Calculated properties

With r²SCAN+rVV10, we obtain for vanadium molybdenum nitride (V3MoN2) (#156) a cell volume V of 65.04 Å³ and a number of formula units Z of 1. With rev-vdW-DF2, we obtain for ordered Hf0.25Zr0.5Ti0.25Se2 (#12) a cell volume V of 599.3 Å³ and a number of atoms in the cell of 24. With PET-OMAD-S+D3(BJ) (machine-learned potential), we obtain for Li2NbBiO6 (R-3) a cell volume (hexagonal axes) of 328.5 Å³ and a number of atoms in the cell of 30. With DFT-LDA, we obtain for indium oxide (In2O3) (#194) a unit cell volume of 130.2 Å³ and a number of atoms in the cell of 10. Calculations on P (#166) with r²SCAN+D3(BJ) yield a cell volume (hexagonal axes) of 615.2 Å³, a number of atoms in the cell of 24 and a volume per atom of 25.64 Å³. With DFT-LDA, we obtain for O6SbTeTl (#149) a unit cell volume (Z = 1) of 142.6 Å³. Calculations on Mo3RuCo2Si3 (P3m1) with PET-OMat-S (machine-learned potential) yield a cell volume of 135.6 Å³, a number of formula units Z of 1 and a volume per atom of 15.07 Å³. Calculations on BInP2 (#115) with r2SCAN meta-GGA yield a cell volume V of 71.30 Å³ and a number of formula units Z of 1. Calculations on thortveitite-type Ge2In2O7 with PET-OMAD-S (machine-learned potential) yield a unit cell volume of 286.3 Å³ and a number of atoms in the cell of 22. With DFT-LDA, we obtain for BrCs2I (#225) a cell volume of 626.4 Å³, a number of formula units Z of 4 and a volume per atom of 39.15 Å³. Calculations on calcium manganese phosphide (CaMn2P2) (#164) with HSE06+D3 yield a conventional cell volume (Z = 1) of 96.70 Å³. Calculations on BiOS2Y (#46) with r2SCAN meta-GGA yield a volume of the conventional unit cell of 414.3 Å³ and a number of formula units Z of 4. Calculations on CGe3Si4 (#215) with PET-OMAD-S (machine-learned potential) yield a unit-cell volume of 143.3 Å³ and a number of atoms in the cell of 8. Calculations on intermetallic Ta4Nb3 (#191) with HSE06 hybrid DFT yield a cell volume of 128.6 Å³ and a number of formula units Z of 1. Calculations on Pa2Ru2Sn (I4/mmm) with r2SCAN meta-GGA yield a volume of the unit cell of 222.0 Å³ and a number of formula units Z of 2. Calculations on Sc2PtSn (P4/mmm) with PET-OMAD-S (machine-learned potential) yield a cell volume of 78.74 Å³ and a number of formula units Z of 1. Calculations on intermetallic NbRe (#65) with r2SCAN meta-GGA yield a unit cell volume of 64.48 Å³ and a number of atoms in the cell of 4. Calculations on manganese iron oxide (MnFe2O4) (#227) with SevenNet-l3i5 (machine-learned potential) yield a unit-cell volume (Z = 8) of 652.0 Å³. Calculations on sodium cadmium thorium telluride (Na2CdThTe4) (#10) with r2SCAN meta-GGA yield a unit cell volume of 259.0 Å³ and a number of formula units Z of 1. With HSE06 hybrid DFT, we obtain for TiNi3 (Fmmm) a unit cell volume (Z = 4) of 182.5 Å³. Calculations on CaF2 (Fm-3m) with r2SCAN meta-GGA yield a unit cell volume of 162.0 Å³, a number of atoms in the cell of 12 and a volume per atom of 13.50 Å³. Calculations on Ag3AsSe4 (Pmn21) with r2SCAN meta-GGA yield a unit cell volume of 405.1 Å³, a number of formula units Z of 2 and a volume per atom of 25.32 Å³. Calculations on Fr2MoAgCl6 (Fm-3m) with r²SCANh yield a conventional cell volume of 1146 Å³ and a number of formula units Z of 4. Calculations on As2O8Sr5 (#31) with HSE06 hybrid DFT yield a conventional cell volume (Z = 2) of 542.7 Å³.